HSE06 predicts that the Si_In-Mg_In associate in zinc-blende InP (F-43m, cubic) has an Eb for Mg_In′ + Si_In• ⇌ (Mg_In–Si_In)× (positive = bound) of 0.32 eV.

r2SCAN+rVV10 predicts that CaMgBr4 (C2/m, monoclinic) has a mh* normal to the bc plane of 0.56 m0, a hole mass parallel to the c-axis of 3.3 m0 and a mh* along b of 3.4 m0.

r2SCAN shifted to the HSE06 gap gives CeTa4O12 (I4/mmm, tetragonal) an index of refraction at 589 nm for light polarized perpendicular to the c-axis of 2.24 and a refractive index nc at 589 nm of 2.43.

r2SCAN gives Cs 3d in Cs9InO4 (I4/mcm, tetragonal) (reference: caesium, in space group 229) a BE relative to EF of 725.93 eV, a core-electron binding energy shift (ΔCEBE) of -0.67 eV, a core-level binding energy shift due to initial-state effects of -0.70 eV and a screening contribution to ΔEB of 0.03 eV.

r2SCAN predicts that V6Zn2C (P-62m, hexagonal) has a V 3d orbital occupancy per atom of 4.0, a centroid of the occupied V 3d PDOS (EF = 0) of -1.55 eV, a Zn 3d orbital occupancy per atom of 9.9, a centroid of the occupied Zn 3d PDOS (EF = 0) of -7.14 eV, a C 2p orbital occupancy per atom of 3.5 and a centroid of the occupied C 2p PDOS (EF = 0) of -4.50 eV.

PBEsol predicts that CsKAu2F8 (Imm2) (on the lattice of CsRbAu2F8) has a lowest q = 0 optical phonon frequency ν_opt (minus sign if imaginary) of -38.06 cm-1, an average high-frequency dielectric constant of 2.497 and a n∞ (orientational average) of 1.580.

r2SCAN gives Li8Sr4Fe4Al4As11P (Cmm2, orthorhombic) a net magnetic moment μ of 0.00 μB per atom.

r2SCAN predicts that LaPd7O12 (Im-3) has a mean atomic volume of 11.2 Å³ per atom.

LDA predicts that Heusler FeCo2Ge (remark: doubtful: the average over energy may be far from the value at the Fermi level itself, and can even change the other way) has a N(E) within ~0.2 eV of EF of 1.359 states/eV per atom.

HSE06+BSE gives PtSeSO8 (Cm, monoclinic) (+1.6% biaxial strain in the (010) plane, other dimensions held) an energy of the lowest optically active exciton of 2.777 eV.

r2SCAN + spin-orbit coupling predicts that n-type carriers in C6H12O14P2Zn (P-1, triclinic) has a maximum PF/τ at 300 K of 7.8 ×10¹⁰ W/(m K² s), a maximum PF/τ at 600 K of 11 ×10¹⁰ W/(m K² s) and a maximum PF/τ at 900 K of 11 ×10¹⁰ W/(m K² s).

r2SCAN gives Ba3CaSb2O9 (C2/c) a mh* along b of 4.2 m0, a hole effective mass at 4° from the a axis of 7.6 m0 and a mh* (4° from c*) of 14 m0.